Calculated properties

Within r2SCAN+rVV10, at 300 K with vibrations, Al5Cu6Mn13Te24 (C222) is found to have an equilibrium volume at room temperature (r2SCAN + phonons) of 29.03 Å^3/atom.

Within r2SCAN, at 300 K with vibrations, MoPRh (Pnma) is found to have an equilibrium volume at room temperature (r2SCAN + phonons) of 13.65 Å^3/atom.

Sc5N4 (R-3m) was studied in r2SCAN, at 300 K with vibrations, where its equilibrium volume at room temperature (r2SCAN + phonons) equals 13.06 Å^3/atom.

Mg2Ni4SnSb (P4/mmm) was studied in r2SCAN, at 300 K with vibrations, where its equilibrium volume at room temperature (r2SCAN + phonons) equals 14.50 Å^3/atom.